DFT results

orthorhombic RbAlO₂ (rubidium aluminate) (Pbca) by DFT-r2SCAN => unit cell volume (Z = 16) 986.2 Å³, volume per atom 15.41 Å³